Crystal	Symmetry	Functional	Result
La2Os4Ga3CuC2	I4mm	HSE06 hybrid DFT	unit cell volume 380.6 Å³; number of formula units Z 2; volume per atom 15.86 Å³
Ti₃VSi₄	Pmmm	DFT (PBE)	cell volume V (8 atoms) 113.8 Å³
La₄PS₃	I4/mmm	r²SCAN+D3(BJ)-ATM	cell volume 413.0 Å³; number of atoms in the cell 16; volume per atom 25.81 Å³
RhCu	Cm	PET-OMat-S (machine-learned potential)	unit-cell volume 210.5 Å³; number of formula units Z 8; volume per atom 13.16 Å³